Simulation summary

| compound | symmetry | system | method | result |
|---|---|---|---|---|
| MnP-type FeAs | Pnma | (100) surface, ending in half a plane of Fe over As | r2SCAN | surface energy per unit area 1.60 J/m² |
| BaPdIrO6 | P312 | - | r²SCAN and HSE06 | electronic contribution to the dielectric constant 6.49; lattice contribution to the permittivity ε_latt 7.46; refractive index n 2.55; Δn 0.862; reflectance R (hν < Eg) 0.190; electronic polarizability 21.1 Å³ per formula unit |